Calculated properties

r²SCAN run on ZnMoZrHf (110) [F-43m], slab thickness = 4.7 Å finished: mean nearest-neighbor separation = 2.673 Å, film thickness t from the outermost nuclear positions = 2.437 Å, minimum interatomic distance = 2.632 Å